DFT results

According to PET-MAD-S 1.6 (machine-learned potential), AlCdCsP2 (C2/m) has an E_form of -0.52 eV atom⁻¹.

At the revTPSS level, MnP-type cobalt monophosphide shows an E_form of -0.63 eV atom⁻¹. Experiment gives it a formation enthalpy of -35 kcal/mol (298 K).

According to DFT-LDA, SiC2As4 (Pn-3m) has an E_form of 1.93 eV atom⁻¹.

At the DFT (r2SCAN) level, CoZr3Si3 (C2/m) shows an E_form of -0.92 eV atom⁻¹.

According to DFT (r2SCAN), Pd3P2S8 (palladium thiophosphate) (P-3m1) has an E_form of -0.40 eV atom⁻¹.

At the DFT (r2SCAN) level, CoPd9Zn2 (P4/mmm) shows an E_form of -0.21 eV atom⁻¹.

At the DFT (r2SCAN) level, AlAuCu2 (Pmmn) shows an E_form of -0.25 eV atom⁻¹.

At the r²SCAN+D3(BJ)-ATM level, HfTiGa4Al6 (I-42m) shows an E_form of -0.23 eV atom⁻¹.

According to PET-MAD-S 1.6 (machine-learned potential), Bi3Sb2Te2 (C2/m) has an E_form of -0.06 eV atom⁻¹.

According to DFT (r2SCAN), a statistically disordered mixed crystal of Nb0.25Cr0.75B2 (P6/mmm) has an E_form of -0.43 eV atom⁻¹.

At the DFT (PBEsol) level, BaBi (P-62m) shows an E_form of -0.89 eV atom⁻¹.

At the r²SCAN+U level, NbFe3Sr3Si2O14 (P321) shows an E_form of -2.79 eV atom⁻¹.

According to DFT (r2SCAN), Ca2NAt (P6_3/mmc) has an E_form of -1.23 eV atom⁻¹.

At the SCAN+rVV10 level, PdCuAl2 (P4/mmm) (remark: doubtful: it includes the strain energy of another functional's geometry) shows an E_form of -0.70 eV atom⁻¹.

According to DFT (r2SCAN), La4Sr (I4/mmm) has an E_form of 0.03 eV atom⁻¹.

At the DFT (r2SCAN) level, Na7Co2O6 (C2/c) shows an E_form of -1.46 eV atom⁻¹.

According to DFT (r2SCAN), SnIn3 (Fm-3m) has an E_form of 0.07 eV atom⁻¹.

According to PBE0, BaGa4Se7 (BGSe) (Pc) has an E_form of -1.03 eV atom⁻¹.

At the DFT (PBEsol) level, Nb2CrFe3 (P63/mmc) shows an E_form of -0.17 eV atom⁻¹.

According to DFT (PBEsol), InLi2CuF6 (R3) has an E_form of -2.32 eV atom⁻¹.

According to DFT (PBEsol), AuLu2O2 (I4/mmm) has an E_form of -2.61 eV atom⁻¹.

According to PET-OMat-S (machine-learned potential), In4AsP3 (Cm) has an E_form of -0.22 eV atom⁻¹.

According to hybrid DFT (HSE06), Al4Pt7Pd5 (Amm2) (remark: doubtful: it includes the strain energy of another functional's geometry) has an E_form of -0.83 eV atom⁻¹.

According to rSCAN, Ga4Sc2ZrHfSb4 (I4mm) (remark: doubtful: it includes the strain energy of another functional's geometry) has an E_form of -0.49 eV atom⁻¹.

At the DFT (r2SCAN) level, Ti3TaN (Pm-3m) shows an E_form of -0.81 eV atom⁻¹.

At the DFT (PBEsol) level, CoHfGe (P4/nmm) shows an E_form of -0.70 eV atom⁻¹.

At the MS-PBEl level, Ag2Ge3 (P6_3/mmc) shows an E_form of 0.21 eV atom⁻¹.

At the DFT (r2SCAN) level, FeSc3C4 (Immm) shows an E_form of -0.50 eV atom⁻¹.

According to MACE-MPA-0 (machine-learned potential), Cd3PbTe4 (P-43m) has an E_form of -0.39 eV atom⁻¹.

According to DFT (r2SCAN), Mg9LaBa2 (R-3m) has an E_form of -0.06 eV atom⁻¹.

At the r²SCAN+rVV10 level, C9H12Br2CuN4O3 (P-1) shows an E_form of -0.31 eV atom⁻¹.

According to r²SCAN+U, La3Fe2Cr2CmO12 (Pmm2) has an E_form of -2.94 eV atom⁻¹.